- Sr₂Ir₁₂Si₇ (P-6): DFT (r2SCAN) (remark: metallic, and in good metals electrons carry most of the heat) bulk over shear modulus 2.46, longitudinal sound speed 5.01 km/s, transverse sound speed 2.57 km/s, mean sound speed 2.88 km/s, Debye temperature 346 K, minimum lattice thermal conductivity 0.92 W/(m K)
- TiNiAl (P-62m): DFT (r2SCAN) (remark: metallic, and in good metals electrons carry most of the heat) bulk over shear modulus 2.03, longitudinal sound speed 6.98 km/s, transverse sound speed 3.80 km/s, mean sound speed 4.24 km/s, Debye temperature 525 K, minimum lattice thermal conductivity 1.4 W/(m K)
- Cu₂V₂O₇ (copper pyrovanadate) (C2/c): DFT (r2SCAN) bulk over shear modulus 1.78, longitudinal sound speed 4.61 km/s, transverse sound speed 2.61 km/s, mean sound speed 2.91 km/s, Debye temperature 377 K, minimum lattice thermal conductivity 1.0 W/(m K)
- Cu6MnWSe8 (P-4m2): DFT (r2SCAN) (remark: metallic, and in good metals electrons carry most of the heat) bulk over shear modulus 1.78, longitudinal sound speed 3.31 km/s, transverse sound speed 1.88 km/s, mean sound speed 2.08 km/s, Debye temperature 222 K, minimum lattice thermal conductivity 0.50 W/(m K)
- BiPt2O6 (P-31m): DFT (r2SCAN) (remark: metallic, and in good metals electrons carry most of the heat) bulk over shear modulus 2.29, longitudinal sound speed 4.78 km/s, transverse sound speed 2.51 km/s, mean sound speed 2.81 km/s, Debye temperature 359 K, minimum lattice thermal conductivity 1.0 W/(m K)
- Y₂GaAl₂ (C2/m): DFT (r2SCAN) (remark: metallic, and in good metals electrons carry most of the heat) bulk over shear modulus 1.47, longitudinal sound speed 5.63 km/s, transverse sound speed 3.36 km/s, mean sound speed 3.72 km/s, Debye temperature 394 K, minimum lattice thermal conductivity 0.87 W/(m K)
- V₃RuRh₄ (Amm2): DFT (r2SCAN) (remark: metallic, and in good metals electrons carry most of the heat) bulk over shear modulus 2.27, longitudinal sound speed 6.29 km/s, transverse sound speed 3.31 km/s, mean sound speed 3.71 km/s, Debye temperature 464 K, minimum lattice thermal conductivity 1.3 W/(m K)
- Ti₂Zn₃Al₃ (Pmmm): DFT (r2SCAN) (remark: metallic, and in good metals electrons carry most of the heat) bulk over shear modulus 1.34, longitudinal sound speed 6.67 km/s, transverse sound speed 4.08 km/s, mean sound speed 4.50 km/s, Debye temperature 545 K, minimum lattice thermal conductivity 1.4 W/(m K)
- KAs4O6Cl (P6/mmm): r2SCAN+rVV10 bulk over shear modulus 2.64, longitudinal sound speed 4.42 km/s, transverse sound speed 2.22 km/s, mean sound speed 2.49 km/s, Debye temperature 287 K, minimum lattice thermal conductivity 0.74 W/(m K)
- PdAu6Al2 (C2/m): DFT (r2SCAN) (remark: metallic, and in good metals electrons carry most of the heat) bulk over shear modulus 5.10, longitudinal sound speed 3.36 km/s, transverse sound speed 1.32 km/s, mean sound speed 1.50 km/s, Debye temperature 174 K, minimum lattice thermal conductivity 0.51 W/(m K)
- Ba2GaAl3 (Pmm2): DFT (r2SCAN) (remark: metallic, and in good metals electrons carry most of the heat) bulk over shear modulus 1.39, longitudinal sound speed 4.44 km/s, transverse sound speed 2.69 km/s, mean sound speed 2.97 km/s, Debye temperature 283 K, minimum lattice thermal conductivity 0.56 W/(m K)
- Y₅Ga₂Al (I4/mcm): DFT (r2SCAN) (remark: metallic, and in good metals electrons carry most of the heat) bulk over shear modulus 1.58, longitudinal sound speed 4.84 km/s, transverse sound speed 2.83 km/s, mean sound speed 3.14 km/s, Debye temperature 314 K, minimum lattice thermal conductivity 0.66 W/(m K)
- Sc₄Se₂S (Cmmm): DFT (r2SCAN) (remark: metallic, and in good metals electrons carry most of the heat) bulk over shear modulus 1.79, longitudinal sound speed 5.72 km/s, transverse sound speed 3.24 km/s, mean sound speed 3.60 km/s, Debye temperature 388 K, minimum lattice thermal conductivity 0.89 W/(m K)
- CaIn₄Se₇ (Pmn2₁): r2SCAN+rVV10 bulk over shear modulus 1.85, longitudinal sound speed 2.63 km/s, transverse sound speed 1.47 km/s, mean sound speed 1.64 km/s, Debye temperature 155 K, minimum lattice thermal conductivity 0.31 W/(m K)
- VSbO₄ (vanadium antimonate) (I4₁md): DFT (r2SCAN) bulk over shear modulus 1.97, longitudinal sound speed 7.84 km/s, transverse sound speed 4.31 km/s, mean sound speed 4.81 km/s, Debye temperature 643 K, minimum lattice thermal conductivity 1.9 W/(m K)
- BaPb₂(CO₃)₂F₂ (R-3m): r2SCAN+rVV10 bulk over shear modulus 2.17, longitudinal sound speed 3.82 km/s, transverse sound speed 2.04 km/s, mean sound speed 2.28 km/s, Debye temperature 284 K, minimum lattice thermal conductivity 0.77 W/(m K)
- Y2Sc2In2O (I4/mmm): DFT (r2SCAN) (remark: metallic, and in good metals electrons carry most of the heat) bulk over shear modulus 1.53, longitudinal sound speed 5.19 km/s, transverse sound speed 3.06 km/s, mean sound speed 3.40 km/s, Debye temperature 359 K, minimum lattice thermal conductivity 0.79 W/(m K)
- Ca3Co4Si4 (I-43m): DFT (r2SCAN) (remark: metallic, and in good metals electrons carry most of the heat) bulk over shear modulus 1.82, longitudinal sound speed 6.71 km/s, transverse sound speed 3.78 km/s, mean sound speed 4.20 km/s, Debye temperature 495 K, minimum lattice thermal conductivity 1.2 W/(m K)
- C₆H₁₈I₆N₂Pb (P2₁/c): r2SCAN+rVV10 bulk over shear modulus 2.65, longitudinal sound speed 2.48 km/s, transverse sound speed 1.24 km/s, mean sound speed 1.40 km/s, Debye temperature 166 K, minimum lattice thermal conductivity 0.44 W/(m K)
- La₂FeInO₆ (P2₁/c): r2SCAN+U bulk over shear modulus 2.35, longitudinal sound speed 6.19 km/s, transverse sound speed 3.23 km/s, mean sound speed 3.61 km/s, Debye temperature 455 K, minimum lattice thermal conductivity 1.3 W/(m K)
- Mn2Si (Pnma): DFT (r2SCAN) (remark: metallic, and in good metals electrons carry most of the heat) bulk over shear modulus 1.95, longitudinal sound speed 6.26 km/s, transverse sound speed 3.46 km/s, mean sound speed 3.85 km/s, Debye temperature 496 K, minimum lattice thermal conductivity 1.4 W/(m K)
- Mg₁₄GaAl (Amm2): DFT (r2SCAN) (remark: metallic, and in good metals electrons carry most of the heat) bulk over shear modulus 2.21, longitudinal sound speed 5.71 km/s, transverse sound speed 3.03 km/s, mean sound speed 3.39 km/s, Debye temperature 363 K, minimum lattice thermal conductivity 0.85 W/(m K)
- AcAgOS (P4/nmm): DFT (r2SCAN) bulk over shear modulus 2.05, longitudinal sound speed 3.94 km/s, transverse sound speed 2.14 km/s, mean sound speed 2.39 km/s, Debye temperature 262 K, minimum lattice thermal conductivity 0.62 W/(m K)
- Ti₃Rh₅ (Cmmm): DFT (r2SCAN) (remark: metallic, and in good metals electrons carry most of the heat) bulk over shear modulus 2.40, longitudinal sound speed 6.09 km/s, transverse sound speed 3.15 km/s, mean sound speed 3.53 km/s, Debye temperature 432 K, minimum lattice thermal conductivity 1.2 W/(m K)
- Cu4BiP10 (R3m): DFT (r2SCAN) (remark: metallic, and in good metals electrons carry most of the heat) bulk over shear modulus 1.66, longitudinal sound speed 5.80 km/s, transverse sound speed 3.35 km/s, mean sound speed 3.72 km/s, Debye temperature 420 K, minimum lattice thermal conductivity 1.0 W/(m K)
- Ba₃TeS₂ (P-3m1): r2SCAN+rVV10 bulk over shear modulus 1.75, longitudinal sound speed 3.94 km/s, transverse sound speed 2.24 km/s, mean sound speed 2.49 km/s, Debye temperature 225 K, minimum lattice thermal conductivity 0.43 W/(m K)
- Pd₂US₄ (I4₁/a): DFT (r2SCAN) bulk over shear modulus 3.89, longitudinal sound speed 4.32 km/s, transverse sound speed 1.89 km/s, mean sound speed 2.14 km/s, Debye temperature 236 K, minimum lattice thermal conductivity 0.62 W/(m K)
- ScSiTe₃ (P-31m): r2SCAN+rVV10 bulk over shear modulus 1.52, longitudinal sound speed 3.15 km/s, transverse sound speed 1.86 km/s, mean sound speed 2.06 km/s, Debye temperature 197 K, minimum lattice thermal conductivity 0.39 W/(m K)
- HfCu4Zn5 (P4/mmm): DFT (r2SCAN) (remark: metallic, and in good metals electrons carry most of the heat) bulk over shear modulus 3.51, longitudinal sound speed 4.37 km/s, transverse sound speed 1.99 km/s, mean sound speed 2.24 km/s, Debye temperature 280 K, minimum lattice thermal conductivity 0.82 W/(m K)
- Ba2SrIn2O6 (I4/mmm): DFT (r2SCAN) bulk over shear modulus 2.23, longitudinal sound speed 5.16 km/s, transverse sound speed 2.74 km/s, mean sound speed 3.06 km/s, Debye temperature 357 K, minimum lattice thermal conductivity 0.91 W/(m K)
- CaLaPdGa (Amm2): DFT (r2SCAN) (remark: metallic, and in good metals electrons carry most of the heat) bulk over shear modulus 3.90, longitudinal sound speed 3.46 km/s, transverse sound speed 1.51 km/s, mean sound speed 1.71 km/s, Debye temperature 172 K, minimum lattice thermal conductivity 0.41 W/(m K)
- Mg₃Pt₄Ga (I4/mmm): DFT (r2SCAN) (remark: metallic, and in good metals electrons carry most of the heat) bulk over shear modulus 2.03, longitudinal sound speed 4.49 km/s, transverse sound speed 2.45 km/s, mean sound speed 2.73 km/s, Debye temperature 328 K, minimum lattice thermal conductivity 0.85 W/(m K)